Calculated properties

According to PBEsol+DMFT, Sn2Cu3Ni6Sb (P-3m1, trigonal) has an electronic heat capacity coefficient of 17.02 mJ/(mol K²).
At the PBEsol+DMFT level, Ta5Nb3N6 (C2/m) shows an electronic heat capacity coefficient of 10.98 mJ/(mol K²).
According to PBEsol+DMFT, ZrTiRh (P4/nmm) has an electronic heat capacity coefficient of 5.424 mJ/(mol K²).
According to PBEsol+DMFT, Al6Ag2NiMo (Amm2, orthorhombic) (-3% strain along [100], no Poisson relaxation) has an electronic heat capacity coefficient of 7.93 mJ/(mol K²).